Simulation summary

- Ba2O6PdTi [Fm-3m]: DFT (r2SCAN) (remark: doubtful) reciprocal of the direction-averaged inverse hole effective mass 2.929 m_0
- YScV2O8 [I-4]: OFR2 (remark: doubtful) reciprocal of the direction-averaged inverse hole effective mass 1.906 m_0
- ordered RaI0.5Br3.5 [P1]: DFT-PBEsol (remark: doubtful) reciprocal of the direction-averaged inverse hole effective mass 1.443 m_0
- Mg5Se6Zn [Cm]: WC reciprocal of the direction-averaged inverse hole effective mass 0.473 m_0, mixing enthalpy with respect to R3m MgSe and R3m ZnSe 5.925 meV atom⁻¹
- Cd3SeTe4Zn2 [I-4m2]: r2SCAN+rVV10 reciprocal of the direction-averaged inverse hole effective mass 0.224 m_0
- Au2Li2SSe [C2/m], 2 + 2 superlattice: DFT (r2SCAN) reciprocal of the direction-averaged inverse hole effective mass 0.442 m_0
- ordered Ge0.75Si0.25C [P-6m2], +2% uniaxial strain along [11-20], other dimensions held: GFN1-xTB (tight binding) (remark: doubtful: it relaxed to a cell whose proportions differ from the given one's by over 8%) reciprocal of the direction-averaged inverse hole effective mass 2.596 m_0, total energy per atom referenced to zero strain 8.280 meV atom⁻¹, uniaxial stress (tension positive) 7.058 GPa
- Br4CaCl2Li2Mg [P1]: DFT (r2SCAN) (remark: doubtful) reciprocal of the direction-averaged inverse hole effective mass 1.929 m_0
- As4Ga6InP3 [R3m], +2% biaxial strain in the (0001) plane: DFT (r2SCAN) reciprocal of the direction-averaged inverse hole effective mass 0.154 m_0, total energy per atom referenced to zero strain 9.158 meV atom⁻¹, mean biaxial stress (tension positive) 3.227 GPa
- H6MgPbSr [P3m1]: DFT-PBEsol reciprocal of the direction-averaged inverse hole effective mass 0.495 m_0, Hill-averaged shear modulus G_H 29.66 GPa, aggregate Young's modulus Y (VRH) 70.59 GPa, elastic constant C11 74.89 GPa, elastic constant C12 13.84 GPa
- ScGeBiTe4, sheet, +3% biaxial strain in its plane: DFT (LDA) reciprocal of the direction-averaged inverse hole effective mass 0.552 m_0
- H2K2Te [C2/c]: DFT-PBEsol (remark: doubtful) reciprocal of the direction-averaged inverse hole effective mass 3.359 m_0